Calculated properties

CsAg3Br6 (P1) was studied in r2SCAN+rVV10, where its closest Ag–Br contact distance equals 2.56 angstrom and its closest Cs–Br contact distance equals 3.46 angstrom.
Within DFT-r2SCAN, Na(N2H4)2(BH4) (Cc) is found to have a closest N–H contact distance of 1.02 angstrom, a closest B–H contact distance of 1.22 angstrom and a closest Na–H contact distance of 2.37 angstrom.